Formula	Theory	Energy of formation [eV/atom]	expt.
rocksalt barium oxide	r2SCANh	-2.8	formation enthalpy -2.87 eV/atom (298 K)